DFT results

1. Mn1 Ru4 Zr5 (space group P4/mmm): DFT (r2SCAN) field gradient Vzz (Mn) 0.31 ×10²¹ V/m², field gradient's asymmetry (Mn) 0.00, quadrupole coupling size (Mn) 2.49 MHz, highest NQR line (Mn) 0.748 MHz
2. Sn4Te3Se (space group Cmmm): r²SCAN+rVV10 field gradient Vzz (Se) -1.89 ×10²¹ V/m², field gradient's asymmetry (Se) 0.76
3. Pt5 Sb1 Zr1 (space group P4/mmm): DFT (r2SCAN) field gradient Vzz (Zr) -2.03 ×10²¹ V/m², field gradient's asymmetry (Zr) 0.00, quadrupole coupling size (Zr) 8.62 MHz, highest NQR line (Zr) 2.59 MHz, field gradient Vzz (Sb) -1.25 ×10²¹ V/m², field gradient's asymmetry (Sb) 0.00
4. Sc2I2Cl (space group C2/m): r²SCAN+rVV10 field gradient Vzz (Cl) -2.45 ×10²¹ V/m², field gradient's asymmetry (Cl) 0.32, quadrupole coupling size (Cl) 4.83 MHz, highest NQR line (Cl) 2.46 MHz
5. Ca3 Ga2 La1 (space group Pmc21): DFT (r2SCAN) field gradient Vzz (La) 7.43 ×10²¹ V/m², field gradient's asymmetry (La) 0.17, quadrupole coupling size (La) 37.0 MHz, highest NQR line (La) 7.91 MHz
6. Sc3ZrIr (space group C2/m): DFT (r2SCAN) field gradient Vzz (Zr) -4.09 ×10²¹ V/m², field gradient's asymmetry (Zr) 0.47, quadrupole coupling size (Zr) 17.4 MHz, highest NQR line (Zr) 5.02 MHz
7. LaAsS (space group Pnma): DFT (r2SCAN) field gradient Vzz (La) 3.24 ×10²¹ V/m², field gradient's asymmetry (La) 0.97, quadrupole coupling size (La) 16.1 MHz, highest NQR line (La) 3.11 MHz, field gradient Vzz (As) -32.2 ×10²¹ V/m², field gradient's asymmetry (As) 0.26
8. Au5 Pd6 Sb1 (space group Immm): DFT (r2SCAN) field gradient Vzz (Sb) -9.77 ×10²¹ V/m², field gradient's asymmetry (Sb) 0.58, quadrupole coupling size (Sb) 128 MHz, highest NQR line (Sb) 36.4 MHz